Calculated properties

At the DFT (r2SCAN) level, the Ti₈C₅ (011̄5) surface (space group R3̄m, #166) shows a surface energy of 2.55 J/m².
At the DFT (r2SCAN) level, the GaCuNiSc (1 1 1) surface (space group F4̄3m, #216) (no spin) shows a surface energy of 1.56 J/m².
According to DFT (r2SCAN), the Na₂Sr₄O₁₀ (2 0 1̄) surface (space group P2₁/c, #14) has a surface energy of 0.45 J/m².
According to r2SCAN+rVV10, the CuAg₂AsS₄ (1 0 1) surface (space group I4̄, #82) has a surface energy of 0.45 J/m².
According to DFT (r2SCAN), the (0001) surface of Ti4Al2N (space group P-3m1) has a surface energy of 1.92 J/m².
At the DFT (LDA) level, the (001) surface of ZrMnGe (space group I4/mmm) (13.5 Å film) (remark: doubtful: it includes the strain energy of another functional's geometry) shows a surface energy of 1.46 J/m².
According to r2SCAN+rVV10, the Sb₂TeS₅ (1 2 0) surface (space group Pmmn, #59) (remark: perhaps lowered by a distortion) has a surface energy of 0.26 J/m².
According to DFT (r2SCAN), the NiMoB₂ (2 1 0) surface (space group Pnma, #62) (no spin) has a surface energy of 2.57 J/m².
According to DFT (r2SCAN), the CoMo₅Ta₆ (0 0 1) surface (space group Immm, #71) (20.2 Å film) has a surface energy of 3.03 J/m².
According to r2SCAN+rVV10, the BiAs₃Te₆ (0001) surface (space group R3m, #160) has a surface energy of 0.18 J/m².
According to DFT (r2SCAN), a (101̄0) slab of silicon sesquioxide (Si₂O₃) (space group R3̄c, #167) has a surface energy of 1.41 J/m².
At the DFT (r2SCAN) level, the TaHf₃Mg₅La₇O₂₄ (1 1̄ 0) surface (space group P1, #1) shows a surface energy of 1.37 J/m².
According to DFT (r2SCAN), the ZnNa₂F₄ (1 1 1) surface (space group Pbam, #55) has a surface energy of 0.50 J/m².
According to r2SCAN+rVV10, the Tl₃S₂ (1 1 1̄) surface (space group P2₁/m, #11) (remark: perhaps lowered by a distortion) has a surface energy of 0.32 J/m².
According to DFT (r2SCAN), the Be₆Ni₂Si (1 0 3) surface (space group I4₁/amd, #141) (no spin) has a surface energy of 2.08 J/m².
According to DFT (r2SCAN), the π-phase Al₉FeMg₃Si₅ (101̄2) surface (no spin) has a surface energy of 1.01 J/m².
According to DFT (r2SCAN), the cubic barium zirconate (2 1 1) surface (space group Pm3̄m, #221) has a surface energy of 1.42 J/m².
At the DFT (r2SCAN) level, the MnCaB₄ (2 1 0) surface (space group P4/mmm, #123) shows a surface energy of 1.90 J/m².
At the DFT (r2SCAN) level, the (20-1) surface of Sc5TaC4 (space group C2/m) (ending in half a plane of Sc over Sc and 2 C) shows a surface energy of 1.93 J/m².
At the DFT (r2SCAN) level, the (015) surface of TaNb2B4 (space group Immm) shows a surface energy of 2.92 J/m².
According to DFT (r2SCAN), the Ir₅NiMg₂B₂ (1 0 0) surface (space group P4/mbm, #127) has a surface energy of 2.38 J/m².
According to DFT (PBEsol), the Sc₅Y₂N₇ (1 0 0) surface (space group C2/m, #12) (10.2 Å film) has a surface energy of 1.45 J/m².
According to DFT (r2SCAN), the AuSr₂Sb (3 3 1) surface (space group Fm3̄m, #225) has a surface energy of 0.57 J/m².
At the DFT (r2SCAN) level, the (102) surface of Pr2NiGa12 (space group P4/nbm) (no spin) (remark: perhaps lowered by a distortion) shows a surface energy of 0.98 J/m².
At the r2SCAN+rVV10 level, the CH₂BN (0 2 1) surface (space group Pmm2, #25) (remark: may be polar) shows a surface energy of 2.16 J/m².
According to r2SCAN+rVV10, the (101) surface of LiMg2SbP (space group Immm) has a surface energy of 0.44 J/m².
According to r2SCAN+rVV10, the Zn₂Ti₃O (2 1 0) surface (space group P4₁32, #213) has a surface energy of 2.26 J/m².
At the hybrid DFT (HSE06) level, the MnNb₄Ta₃ (1 1 0) surface (space group P4/mmm, #123) (11.3 Å film) (remark: doubtful: it includes the strain energy of another functional's geometry) shows a surface energy of 2.53 J/m².
At the DFT (PBEsol) level, the (110) surface of Sr3Au2Sn (space group P4/mmm) (8.0 Å film) shows a surface energy of 0.59 J/m².
At the DFT (r2SCAN) level, the (110) surface of Hf5MnRh4 (space group P4/mmm) (4.5 Å film) (remark: doubtful) shows a surface energy of 1.64 J/m².
At the r2SCAN+rVV10 level, a (1 0 0) slab of silicon ditelluride (SiTe₂) (space group Ibam, #72) shows a surface energy of 0.16 J/m².
According to DFT (r2SCAN), the AuCuF₄ (1 0 0) surface (space group P1̄, #2) (a half layer of Cu termination above F) has a surface energy of 0.20 J/m².